Crystal; Symmetry; System; Functional; Result
orthorhombic MoSSe; Pmma; neutral V_Se, supercell size: 24 atoms; PBEsol+DMFT; "largest long-lived d-shell local moment in the paramagnetic state 0.083 Bohr magnetons; largest instantaneous d-shell magnetic moment 1.777 Bohr magnetons"
trigonal Ni4In3Sn2Sb; P3m1; -3.6% biaxial strain in (0001), no Poisson relaxation; PBEsol+DMFT; "largest long-lived d-shell local moment in the paramagnetic state 0.040 Bohr magnetons; largest instantaneous d-shell magnetic moment 0.949 Bohr magnetons; effective mass enhancement 1.136"
tetragonal MnSi2; P4/mmm; -; PBEsol+DMFT; "largest long-lived d-shell local moment in the paramagnetic state 0.461 Bohr magnetons; largest instantaneous d-shell magnetic moment 1.818 Bohr magnetons; effective mass enhancement 1.498"
orthorhombic FeCd2; Cmcm; lattice fixed to that of FeZn2; PBEsol+DMFT; "largest long-lived d-shell local moment in the paramagnetic state 1.545 Bohr magnetons; largest instantaneous d-shell magnetic moment 2.125 Bohr magnetons; effective mass enhancement 3.589"
cubic HfFe5; F-43m; (001) in-plane biaxial strain of +2%; PBEsol+DMFT; "largest long-lived d-shell local moment in the paramagnetic state 2.378 Bohr magnetons; largest instantaneous d-shell magnetic moment 2.675 Bohr magnetons"
orthorhombic Mg2NbAs3; Cmc21; -; PBEsol+DMFT; "largest long-lived d-shell local moment in the paramagnetic state 0.060 Bohr magnetons; largest instantaneous d-shell magnetic moment 1.721 Bohr magnetons; effective mass enhancement 1.069"
Ta5Fe4Cu; P4/mmm; on the lattice of Hf5Fe4Cu; PBEsol+DMFT; "largest long-lived d-shell local moment in the paramagnetic state 0.981 Bohr magnetons; largest instantaneous d-shell magnetic moment 1.919 Bohr magnetons; effective mass enhancement 2.383"
CaNi4O8; R-3m; +1.5% biaxial strain in the (0001) plane; PBEsol+DMFT; "largest long-lived d-shell local moment in the paramagnetic state 1.781 Bohr magnetons; largest instantaneous d-shell magnetic moment 1.847 Bohr magnetons"
tetragonal MoZrCrRu; P4mm; -; PBEsol+DMFT; "largest long-lived d-shell local moment in the paramagnetic state 0.131 Bohr magnetons; largest instantaneous d-shell magnetic moment 1.893 Bohr magnetons; effective mass enhancement 1.153"
K2AgRhH6; P-3m1; -; PBEsol+DMFT; "largest long-lived d-shell local moment in the paramagnetic state 0.018 Bohr magnetons; largest instantaneous d-shell magnetic moment 1.066 Bohr magnetons"
ZnMoF6; P4/mmm; P4/mmm order with 33% unlike pairs; PBEsol+DMFT; "largest long-lived d-shell local moment in the paramagnetic state 2.765 Bohr magnetons; largest instantaneous d-shell magnetic moment 2.898 Bohr magnetons"
tetragonal AgNi2VS4; P-42m; uniaxially strained by -1.2% along [110]; PBEsol+DMFT; "largest long-lived d-shell local moment in the paramagnetic state 0.458 Bohr magnetons; largest instantaneous d-shell magnetic moment 1.766 Bohr magnetons; effective mass enhancement 1.967"